Simulation summary

Crystal, Space group, Theory, Result
Cs4TeO5, C2, r2SCAN meta-GGA, magnetic moment 0.00 μB/formula unit
Hg3 In2 Se6, C2, HSE06 hybrid DFT, total spin moment 0.00 μB/formula unit
RbCrCl3, C2/c, GGA-PBE, net moment per formula unit 0.00 μB
Ag32HfZr7Se32, I-42m, HSEsol, total magnetization per formula unit 0.00 μ_B